## cubic Nb<sub>3</sub>Al<sub>2</sub>N (P4<sub>1</sub>32, no. 213), neutral vacant aluminum site (Va<sub>Al</sub>), Al-rich
r2SCAN results
unrelaxed defect formation energy: 2.78 eV
total magnetic moment change ΔM: 0.0 Bohr magnetons